Calculated properties

Formula  Space group  Functional  Result
K3SnTe3  P21/c  Boltzmann equation in r²SCAN+rVV10  r2SCAN BTE mode-averaged phonon linewidth normalized by frequency at 300 K 14.70 %
TlNiInI6  P4/nbm  r²SCAN+U  D_calc 3.46 g/cm3; energy above the convex hull of competing phases 224 meV atom⁻¹